Calculations on AmMoN3 (space group C2/c) with r2SCAN meta-GGA yield an Am 6d PDOS per atom integrated over occupied states of 1.3, an Am 6d-band center vs. E$_F$ (occupied states) of -3.90 eV, an Am 5f PDOS per atom integrated over occupied states of 6.3, an Am 5f-band center vs. E$_F$ (occupied states) of -0.97 eV, a Mo 4d PDOS per atom integrated over occupied states of 3.8 and a Mo 4d-band center vs. E$_F$ (occupied states) of -4.95 eV.
With DFT (PBEsol), we obtain for ordered In$_{0.5}$Al$_{0.5}$Ge (space group P4/mmm, tetragonal) (remark: doubtful: the cell is unstable against strain in DFT) an elastic tensor component C$_{11}$ of 35.68 GPa, an elastic tensor component C$_{12}$ of 67.31 GPa, an elastic tensor component C$_{13}$ of 50.47 GPa, an elastic tensor component C$_{33}$ of 62.24 GPa and an elastic tensor component C$_{44}$ of 17.53 GPa.
Calculations on Mn$_3$O$_4$F$_2$ (space group P$\bar{1}$, triclinic) with r2SCAN+U yield an elastic modulus c$_{11}$ of 280 GPa, an elastic modulus c$_{12}$ of 147 GPa, an elastic modulus c$_{13}$ of 141 GPa, an elastic modulus c$_{22}$ of 266 GPa, an elastic modulus c$_{23}$ of 114 GPa and an elastic modulus c$_{33}$ of 359 GPa.
Calculations on Na$_2$PdPtP$_2$S$_8$ (space group Fmmm, orthorhombic) with HSE12 yield a calculated energy gap of 2.53 eV.
Calculations on the strontium copper oxide SrCu$_2$O$_4$ (space group Fmmm, orthorhombic) (temperature: 300) with Boltzmann equation in r2SCAN+U yield a r2SCAN+U BTE lattice thermal conductivity κ$_{lat}$ at 300 K, averaged over x, y and z of 13.95 W/m·K, a lowest directional κ$_L$ at 300 K (r²SCAN+U) of 4.89 W/m·K, a κ$_L$,max/κ$_L$,min (r2SCAN+U, 300 K) of 6.3, a r2SCAN+U average phonon linewidth-to-frequency ratio at 300 K of 1.7 % and a relative contribution of phonon coherences to the lattice thermal conductivity at 300 K (BTE, r2SCAN+U) of 2.46 %.
With r2SCAN+rVV10, we obtain for the radium ruthenium chloride RaRuCl$_6$ (space group C2/c, monoclinic) an electron effective mass perpendicular to the bc plane of 34 m₀, an electron effective mass m$_e$* along the b direction of 39 m₀ and an electron mass parallel to the c-axis of 46 m₀.
With r2SCAN meta-GGA, we obtain for the Y-Fe-Co compound YFe$_2$Co$_2$ (space group I4/mmm, tetragonal) a reflectance trough wavelength of 440 nm and a R at the reflectance dip of 51 %.
With r2SCAN+SOC, we obtain for Ra2MnThO6 (space group Fm-3m) a magnetic anisotropy energy density of -0.049 MJ/m³ and a magnetic anisotropy energy (MAE) of -0.047 meV per magnetic atom.
Calculations on zincblende Si$_{0.5}$Ge$_{0.5}$ (space group F$\bar{4}$3m, cubic) (biaxially strained by +1.5% in the (111) plane, cell otherwise fixed) with r2SCAN meta-GGA yield a calculated energy gap of 0.73 eV. Experiment gives Si0.5Ge0.5 (alloy, amorphous) an optical gap of 1.43 eV (film, hydrogenated a-Si,Ge:H, about 50 at.% Ge, magnetron sputtered, Tauc plot).
With r2SCAN0, we obtain for the cesium mercury iodide Cs$_2$Hg$_3$I$_8$ (space group Cm, monoclinic) a calculated minimum direct band gap of 3.66 eV.
Calculations on crystalline W3Al on amorphous Al2O3 with 2 O/nm² between them with r2SCAN meta-GGA (remark: a learned potential made the glass; this method failed its lab check) yield an effective metal work function of 4.408 eV.
Calculations on the iridium indium germanide IrIn$_6$Ge$_2$ (space group P$\bar{6}$2m, hexagonal) with r2SCAN meta-GGA yield a real part ε$_1$ of the complex permittivity for 633 nm light of -14 and an absorptive part ε$_2$ of the complex permittivity for 633 nm light of 38.
Calculations on Au$_2$HgSiS$_3$Se (space group Cm, monoclinic) with GW (G0W0@HSE06) yield a calculated energy gap of 1.53 eV.
With r2SCAN meta-GGA, we obtain for the Mn-Ni-Sn compound Mn$_2$Ni$_9$Sn (space group P4/mmm, tetragonal) an elastic modulus c$_{11}$ of 260 GPa, an elastic modulus c$_{12}$ of 147 GPa, an elastic modulus c$_{13}$ of 148 GPa, an elastic modulus c$_{33}$ of 253 GPa, an elastic modulus c$_{44}$ of 126 GPa and an elastic modulus c$_{66}$ of 130 GPa.
Calculations on BaSF$_6$ (space group C2, monoclinic) with r2SCAN meta-GGA yield a refractive index n$_b$ (E ∥ b) of 1.511, a refractive index n for polarisation along θ = 43° from z, φ = 180° from x of 1.535 and a refractive index n for polarisation along θ = 47° from z, φ = 0° from x of 1.623.
With DFT (PBEsol), we obtain for the Mg-Cu-Al-Zn compound Mg$_8$Cu$_2$AlZn (space group P422, tetragonal) a DOS near E$_F$ (about ±0.4 eV) of 0.366 states/eV per atom.
Calculations on the strontium aluminum arsenide Sr$_3$Al$_2$As$_4$ (space group C2/c, monoclinic) (at p = 1 GPa) with DFT (PBEsol) (remark: doubtful) yield a ⟨ε$_∞$⟩ of 9.666 and a n$_{avg}$ (long-wavelength limit, mean over directions) of 3.109.
Calculations on CuAlGeS$_4$ (space group I$\bar{4}$, tetragonal) with r2SCAN meta-GGA yield an electron mass m* in the basal (ab) plane of 0.56 m₀ and an electron mass parallel to the c-axis of 0.54 m₀.
Calculations on the lanthanum iridium indium germanide La$_3$IrIn$_3$Ge$_2$ (space group P$\bar{6}$2m, hexagonal) with r2SCAN meta-GGA yield a compression modulus of 79 GPa.
Calculations on the calcium rhodium phosphide Ca$_2$Rh$_3$P$_3$ (space group Pmmn, orthorhombic) with r2SCAN meta-GGA yield a ΔH$_f$ of -1.13 eV/atom.
Calculations on Ti2NbBi (space group P4/mmm) with r2SCAN meta-GGA yield a nearest-neighbour bond length d(Ti–Bi) of 2.91 Å and a nearest-neighbour bond length d(Ti–Nb) of 2.91 Å.
Calculations on Y$_2$H$_2$TeSe (space group P$\bar{3}$m1, trigonal) with r2SCAN meta-GGA yield a splitting of the top two valence bands of 0.00 eV.
With HSE06+SOC, we obtain for the bismuth gallium selenide BiGaSe$_3$ (space group Ama2, orthorhombic) a Seebeck tensor component S$_{aa}$ at 900 K without doping of -34 μV K⁻¹, an undoped thermopower at 900 K with ∇T along b of -665 μV K⁻¹ and an intrinsic Seebeck coefficient along the c axis at 900 K of -313 μV K⁻¹.
Calculations on Pd8Au3 (space group C2/m) with r2SCAN meta-GGA yield a shear modulus of 43.2 GPa, a Young's modulus E of 120 GPa, a Poisson ratio (ν) of 0.39, a density of 13.9 g/cm3, a K of 175 GPa and an elastic anisotropy (universal index) of 1.7.